First-principles data

CoMnTa [Imma, #74]
functional: r2SCAN
field gradient Vzz (Ta): -4.35 ×10²¹ V/m²
field gradient's asymmetry (Ta): 0.45
quadrupole coupling size (Ta): 333 MHz
highest NQR line (Ta): 69.9 MHz
field gradient Vzz (Mn): -2.38 ×10²¹ V/m²
field gradient's asymmetry (Mn): 0.31

Hf2RhAu [C2/m]
functional: r2SCAN
field gradient Vzz (Rh): 10.6 ×10²¹ V/m²
field gradient's asymmetry (Rh): 0.58

TaTeSe [P2_1/m, #11]
functional: r2SCAN+rVV10
field gradient Vzz (Ta): -17.9 ×10²¹ V/m²
field gradient's asymmetry (Ta): 0.02
quadrupole coupling size (Ta): 1368 MHz
highest NQR line (Ta): 293 MHz
field gradient Vzz (Te): 9.28 ×10²¹ V/m²
field gradient's asymmetry (Te): 0.95

Hf2Sc2C3 [C2/m, #12]
functional: r2SCAN
field gradient Vzz (Sc): -3.60 ×10²¹ V/m²
field gradient's asymmetry (Sc): 0.01
quadrupole coupling size (Sc): 19.2 MHz
highest NQR line (Sc): 4.11 MHz
field gradient Vzz (Hf): 28.7 ×10²¹ V/m²
field gradient's asymmetry (Hf): 0.06

Mn4CoIrSi2 [P-4m2]
functional: r2SCAN
field gradient Vzz (Co): 2.04 ×10²¹ V/m²
field gradient's asymmetry (Co): 0.00
quadrupole coupling size (Co): 20.7 MHz
highest NQR line (Co): 4.43 MHz
field gradient Vzz (Si): 0.47 ×10²¹ V/m²
field gradient's asymmetry (Si): 0.80

MoW2S6 [P3m1, #156]
functional: r2SCAN+rVV10
field gradient Vzz (Mo): -7.72 ×10²¹ V/m²
field gradient's asymmetry (Mo): 0.00
quadrupole coupling size (Mo): 4.11 MHz
highest NQR line (Mo): 1.23 MHz

Ti3BBi [Cmcm, #63]
functional: r2SCAN
field gradient Vzz (B): 0.23 ×10²¹ V/m²
field gradient's asymmetry (B): 0.01
quadrupole coupling size (B): 0.229 MHz
highest NQR line (B): 0.114 MHz
field gradient Vzz (Bi): -24.3 ×10²¹ V/m²
field gradient's asymmetry (Bi): 0.90

CrTiTe4 [C2/m]
functional: r2SCAN+rVV10
field gradient Vzz (Cr): 1.77 ×10²¹ V/m²
field gradient's asymmetry (Cr): 0.92
quadrupole coupling size (Cr): 6.42 MHz
highest NQR line (Cr): 3.63 MHz
field gradient Vzz (Ti): -2.25 ×10²¹ V/m²
field gradient's asymmetry (Ti): 0.18

TiTlNaO3 [C2/c, #15]
functional: r2SCAN
field gradient Vzz (Ti): -1.91 ×10²¹ V/m²
field gradient's asymmetry (Ti): 0.88
quadrupole coupling size (Ti): 11.4 MHz
highest NQR line (Ti): 2.23 MHz

In3PdNi2Y3 [P-62m, #189]
functional: r2SCAN
field gradient Vzz (Pd): 4.15 ×10²¹ V/m²
field gradient's asymmetry (Pd): 0.00
quadrupole coupling size (Pd): 66.2 MHz
highest NQR line (Pd): 19.9 MHz
field gradient Vzz (In): -7.05 ×10²¹ V/m²
field gradient's asymmetry (In): 0.35

SnNa4Si2Se6 [C2, #5]
functional: r2SCAN
field gradient Vzz (Sn): -0.55 ×10²¹ V/m²
field gradient's asymmetry (Sn): 0.53
field gradient Vzz (Si): -3.23 ×10²¹ V/m²
field gradient's asymmetry (Si): 0.07

In4PdIrBa2 [Amm2, #38]
functional: r2SCAN
field gradient Vzz (Pd): 8.80 ×10²¹ V/m²
field gradient's asymmetry (Pd): 0.02
quadrupole coupling size (Pd): 140 MHz
highest NQR line (Pd): 42.1 MHz

ZnRuY4 [C2/c, #15]
functional: r2SCAN
field gradient Vzz (Ru): 13.2 ×10²¹ V/m²
field gradient's asymmetry (Ru): 0.36
quadrupole coupling size (Ru): 147 MHz
highest NQR line (Ru): 43.0 MHz
field gradient Vzz (Zn): 2.81 ×10²¹ V/m²
field gradient's asymmetry (Zn): 0.38

MgBiIO6 [P312, #149]
functional: r2SCAN
field gradient Vzz (O): 14.7 ×10²¹ V/m²
field gradient's asymmetry (O): 0.35
quadrupole coupling size (O): 9.07 MHz
highest NQR line (O): 2.66 MHz

Ga3RhY2 [Cm, #8]
functional: r2SCAN
field gradient Vzz (Rh): 3.73 ×10²¹ V/m²
field gradient's asymmetry (Rh): 0.47

Ni2LaO4 [C2/c, #15]
functional: r2SCAN+U
field gradient Vzz (La): -11.0 ×10²¹ V/m²
field gradient's asymmetry (La): 0.69
quadrupole coupling size (La): 54.7 MHz
highest NQR line (La): 11.1 MHz

RuNi2La2 [C2/c, #15]
functional: r2SCAN
field gradient Vzz (La): 11.6 ×10²¹ V/m²
field gradient's asymmetry (La): 0.42
quadrupole coupling size (La): 57.6 MHz
highest NQR line (La): 12.1 MHz
field gradient Vzz (Ni): -3.53 ×10²¹ V/m²
field gradient's asymmetry (Ni): 0.77

BiLuSrRaO6 [Pc, #7]
functional: r2SCAN
field gradient Vzz (Ra): -10.9 ×10²¹ V/m²
field gradient's asymmetry (Ra): 0.20
field gradient Vzz (Sr): -3.24 ×10²¹ V/m²
field gradient's asymmetry (Sr): 0.18
quadrupole coupling size (Sr): 23.9 MHz
highest NQR line (Sr): 3.97 MHz

Ir4NiLa2P3 [P-4m2, #115]
functional: r2SCAN
field gradient Vzz (La): -2.16 ×10²¹ V/m²
quadrupole coupling size (La): 10.8 MHz
highest NQR line (La): 2.31 MHz
field gradient Vzz (Ni): -1.21 ×10²¹ V/m²
field gradient's asymmetry (Ni): 0.00

germanium oxide [C2/c, #15]
functional: r2SCAN
field gradient Vzz (Ge): 1.25 ×10²¹ V/m²
field gradient's asymmetry (Ge): 0.76
quadrupole coupling size (Ge): 5.93 MHz
highest NQR line (Ge): 0.941 MHz

TiZr3C2Sb2 [P3m1, #156]
functional: r2SCAN
field gradient Vzz (Ti): 0.69 ×10²¹ V/m²
field gradient's asymmetry (Ti): 0.00
quadrupole coupling size (Ti): 4.11 MHz
highest NQR line (Ti): 0.881 MHz

FeNaRb2O3 [Cmme, #67]
functional: r2SCAN+U
field gradient Vzz (Na): -0.78 ×10²¹ V/m²
field gradient's asymmetry (Na): 0.24
quadrupole coupling size (Na): 1.97 MHz
highest NQR line (Na): 0.994 MHz
field gradient Vzz (Fe): -4.78 ×10²¹ V/m²
field gradient's asymmetry (Fe): 0.50

Bi4Rh3La3 [I-43d, #220]
functional: r2SCAN+rVV10
field gradient Vzz (La): 7.12 ×10²¹ V/m²
field gradient's asymmetry (La): 0.00
quadrupole coupling size (La): 35.5 MHz
highest NQR line (La): 7.60 MHz
field gradient Vzz (Rh): -2.97 ×10²¹ V/m²
field gradient's asymmetry (Rh): 0.00

ZrTi4Co [C2/m]
functional: r2SCAN
field gradient Vzz (Zr): 5.60 ×10²¹ V/m²
field gradient's asymmetry (Zr): 0.63
quadrupole coupling size (Zr): 23.8 MHz
highest NQR line (Zr): 6.71 MHz
field gradient Vzz (Co): 1.54 ×10²¹ V/m²
field gradient's asymmetry (Co): 0.10

TaCoRhCu [Pmmm]
functional: r2SCAN
field gradient Vzz (Ta): 3.85 ×10²¹ V/m²
field gradient's asymmetry (Ta): 0.08
quadrupole coupling size (Ta): 295 MHz
highest NQR line (Ta): 63.2 MHz
field gradient Vzz (Co): -3.18 ×10²¹ V/m²
field gradient's asymmetry (Co): 0.88

Zn3Pd4Sc2 [C2/m, #12]
functional: r2SCAN
field gradient Vzz (Sc): 1.97 ×10²¹ V/m²
field gradient's asymmetry (Sc): 0.12
quadrupole coupling size (Sc): 10.5 MHz
highest NQR line (Sc): 2.24 MHz

Al16Pt3Sc4 [P4/mmm, #123]
functional: r2SCAN
field gradient Vzz (Sc): 1.73 ×10²¹ V/m²
field gradient's asymmetry (Sc): 0.95
quadrupole coupling size (Sc): 9.18 MHz
highest NQR line (Sc): 1.78 MHz

IrYLa2 [Pnma, #62]
functional: r2SCAN
field gradient Vzz (La): -6.05 ×10²¹ V/m²
field gradient's asymmetry (La): 0.66
quadrupole coupling size (La): 30.1 MHz
highest NQR line (La): 6.16 MHz
field gradient Vzz (Y): -8.87 ×10²¹ V/m²
field gradient's asymmetry (Y): 0.18

AgSc2Si3 [Fmmm, #69]
functional: r2SCAN
field gradient Vzz (Ag): 3.87 ×10²¹ V/m²
field gradient's asymmetry (Ag): 0.28

RhCoCa3O6 [C2/c, #15]
functional: r2SCAN+U
field gradient Vzz (Co): 3.10 ×10²¹ V/m²
field gradient's asymmetry (Co): 0.80
quadrupole coupling size (Co): 31.5 MHz
highest NQR line (Co): 6.29 MHz
field gradient Vzz (Rh): 16.8 ×10²¹ V/m²
field gradient's asymmetry (Rh): 0.89

pyrochlore iridate Y2Ir2O7
functional: r2SCAN
field gradient Vzz (Y): -11.4 ×10²¹ V/m²
field gradient's asymmetry (Y): 0.00

tristrontium dibismuthide [R-3c, #167]
functional: r2SCAN+rVV10
field gradient Vzz (Sr): 6.65 ×10²¹ V/m²
field gradient's asymmetry (Sr): 0.20
quadrupole coupling size (Sr): 49.1 MHz
highest NQR line (Sr): 8.15 MHz
field gradient Vzz (Bi): 2.85 ×10²¹ V/m²
field gradient's asymmetry (Bi): 0.00